Q: What does GGA-PBEsol give for Na2ZrO3 (Cmmm)?
A: The calculated bandgap energy is 3.2 eV.

Q: What does HSE06 give for a defect pair of F on the O site and a missing Si atom (F(O)–v(Si)) in hafnon (HfSiO4) (remark: F_O–v_Si can rearrange into a lower defect; v_Si(-4) may not be converged; v_Si can rearrange into a lower defect)?
A: The pair binding energy (EF at midgap, positive = bound) is 3.42 eV.

Task: estimate the r²SCAN result for Ba3AlHO4 (Pnma).
Answer: centre of the most intense infrared absorption band 591 cm-1, infrared intensity IIR of the strongest IR-active phonon 1152 km/mol, summed IR intensity ΣI_IR 8071 km/mol and highest polar LO phonon frequency 837 cm-1

Q: What does r2SCAN+U give for RbMn3O6 (C2/m)?
A: The VB1–VB2 splitting in the spin channel of the VBM is 1.53 eV.